First-principles data

Q: What does r²SCAN give for InSeO₃F [P2₁/m, No. 11]?
A: The volume of the unit cell is 180.4 Å³ and the number of atoms in the cell is 12.

Task: estimate the r²SCAN result for MoSn<sub>2</sub> [P6<sub>2</sub>22].
Answer: unit cell volume 175.1 Å³, number of atoms in the cell 9 and volume per atom 19.46 Å³

Task: estimate the r²SCAN result for SrTaCu2As3 [P-4m2].
Answer: volume of the conventional unit cell 142.9 Å³, number of formula units Z 1 and volume per atom 20.41 Å³

Task: estimate the HSE result for Li2CdSiS2Se2 [Fmm2].
Answer: unit cell volume 709.2 Å³ and number of formula units Z 4

Q: What does r²SCAN give for LaZnSn [P-6m2]?
A: The cell volume is 79.29 Å³ and the number of atoms in the cell is 3.

Task: estimate the r²SCAN result for SrNd3ON3 [P4/mmm].
Answer: conventional cell volume (Z = 1) 137.4 Å³

Task: estimate the r²SCAN result for ThOs<sub>2</sub>Si<sub>2</sub> [I4/mmm].
Answer: cell volume 174.2 Å³ and number of atoms in the cell 10

Q: What does r2SCAN+rVV10 give for MgCN<sub>2</sub> [Pnma]?
A: The conventional cell volume is 166.1 Å³ and the number of atoms in the cell is 16.

Q: What does PET-OMAD-S (machine-learned potential) give for Rh<sub>3</sub>Cu<sub>2</sub> [R-3m]?
A: The cell volume (hexagonal axes) is 192.0 Å³ and the number of atoms in the cell is 15.

Task: estimate the GGA-PBEsol result for Hf<sub>2</sub>Ti<sub>3</sub>Ir [R-3m].
Answer: cell volume V (hexagonal axes) 314.2 Å³ and number of atoms in the cell 18

Q: What does WC give for rock-salt LaS [Fm-3m]?
A: The cell volume is 198.6 Å³, the number of atoms in the cell is 8 and the volume per atom is 24.83 Å³.

Task: estimate the r2SCANh result for Be<sub>2</sub>AlPN<sub>4</sub> [I-42m].
Answer: unit-cell volume 133.1 Å³ and number of formula units Z 2

Q: What does LDA give for K<sub>2</sub>TeS<sub>2</sub> [Cmc2<sub>1</sub>]?
A: The cell volume (20 atoms) is 529.2 Å³ and the volume per atom is 26.46 Å³.

Q: What does GGA-PBEsol give for HfGeSiO6 [P2]?
A: The unit cell volume is 162.1 Å³ and the number of atoms in the cell is 9.

Q: What does r²SCAN give for LiAg<sub>3</sub>ZrSe<sub>4</sub> [P-43m]?
A: The volume of the conventional unit cell (Z = 1) is 237.4 Å³.

Q: What does GGA-PBEsol give for Na2AgAuTe2 [P-6m2]?
A: The conventional cell volume is 155.3 Å³ and the number of formula units Z is 1.

Q: What does GGA-PBE give for RhPd<sub>8</sub>Pb [Amm2]?
A: The unit cell volume (20 atoms) is 319.8 Å³.

Q: What does r²SCAN give for La2Cu5Zn12 [R-3m]?
A: The volume of the conventional unit cell (hexagonal axes) is 888.1 Å³ and the number of formula units Z is 3.

Q: What does r²SCAN give for CsCd<sub>2</sub>ScTe<sub>4</sub> [P3m1]?
A: The unit cell volume (8 atoms) is 288.4 Å³.

Task: estimate the r²SCAN result for hexagonal URe<sub>2</sub>.
Answer: cell volume 214.6 Å³, number of formula units Z 4 and volume per atom 17.89 Å³

Task: estimate the r2SCAN+rVV10 result for tetragonal AgGaS<sub>2</sub>.
Answer: cell volume (Z = 4) 339.4 Å³

Q: What does r²SCAN give for TaTiHfC₂N [P6₃mc]?
A: The conventional cell volume is 132.0 Å³ and the number of atoms in the cell is 12.

Q: What does HSEsol give for Li<sub>4</sub>Ba<sub>3</sub>As<sub>4</sub> [Immm]?
A: The conventional cell volume is 515.5 Å³ and the number of formula units Z is 2.

Q: What does r²SCAN give for K<sub>2</sub>MgPb [Cmcm]?
A: The volume of the unit cell is 639.7 Å³ and the number of formula units Z is 4.

Q: What does r2SCAN+rVV10 give for MgGa<sub>2</sub>Te<sub>2</sub>Se<sub>2</sub> [C2]?
A: The cell volume V (14 atoms) is 399.1 Å³ and the volume per atom is 28.51 Å³.

Q: What does r²SCAN give for Rh<sub>3</sub>Ir<sub>5</sub> [Pmm2]?
A: The unit-cell volume (8 atoms) is 112.2 Å³.

Q: What does rVV10 give for ordered SnS<sub>0.5</sub>Se<sub>0.5</sub> [Pmn2<sub>1</sub>]?
A: The cell volume V (8 atoms) is 219.1 Å³.

Q: What does rev-vdW-DF2 give for TiReS<sub>4</sub> [P-3m1]?
A: The cell volume V is 221.3 Å³ and the number of atoms in the cell is 12.

Q: What does BEEF-vdW give for spinel MgCr<sub>2</sub>O<sub>4</sub>?
A: The cell volume (Z = 8) is 600.3 Å³.

Q: What does r²SCAN give for Ca<sub>2</sub>Pt<sub>2</sub>Ag [C2/c]?
A: The unit-cell volume (20 atoms) is 429.8 Å³.

Q: What does r²SCAN give for Nb<sub>5</sub>Sn [Cmmm]?
A: The unit cell volume (Z = 2) is 222.2 Å³ and the volume per atom is 18.52 Å³.

Task: estimate the LDA result for B2NAs [P-4m2].
Answer: cell volume V 37.25 Å³ and number of formula units Z 1